When Zn4(P2Se6)3 [No. 12] is calculated with r2SCAN + SOC, the valence-band spin splitting Δ_v is 0.00 meV, the linear-in-k valence-band spin-splitting parameter is 0.00 eV Å, the conduction-band spin splitting is 0.00 meV and the conduction-band spin-splitting coefficient α is 0.00 eV Å.

We ran r2SCAN + SOC on CaGaO(BO3) [No. 37] and found that its valence-band spin splitting Δ_v is 0.00 meV and its conduction-band spin splitting is 0.00 meV.